{"compound": "Cu₂GeTe₃", "space_group": "No. 44", "method": "r2SCAN meta-GGA", "unit-cell volume (12 atoms) [Å³]": 321.7}
{"compound": "CdAlBiSe", "space_group": "No. 160", "method": "PET-OMAD-S (machine-learned potential)", "unit cell volume (hexagonal axes, Z = 3) [Å³]": 358.6}
{"compound": "HfWTi2O8", "space_group": "Pmm2", "method": "PET-MAD-S 1.6 (machine-learned potential)", "unit cell volume [Å³]": 210.5, "number of formula units Z": 1, "volume per atom [Å³]": 17.54}
{"compound": "cubic AlP", "method": "DFT-LDA", "volume of the unit cell (Z = 4) [Å³]": 160.4, "volume per atom [Å³]": 20.06}
{"compound": "Au2AgIn", "space_group": "Fm-3m", "method": "r2SCAN meta-GGA", "cell volume (Z = 4) [Å³]": 295.2}
{"compound": "La₁₂Co₆Te", "space_group": "No. 204", "method": "r2SCAN meta-GGA", "volume of the conventional unit cell (Z = 2) [Å³]": 1080}
{"compound": "NbPdSi", "space_group": "No. 189", "method": "r2SCAN+rVV10", "cell volume [Å³]": 135.0, "number of atoms in the cell": 9, "volume per atom [Å³]": 15.00}
{"compound": "Ta3NbW2Mo2", "space_group": "Pmm2", "method": "r2SCAN meta-GGA", "unit cell volume [Å³]": 133.6, "number of atoms in the cell": 8}